First-principles data

Formula; Symmetry; Method; Volume of the conventional unit cell (Z = 2) [Å³]
Na3PS4; Pmn21; HSE06; 415.2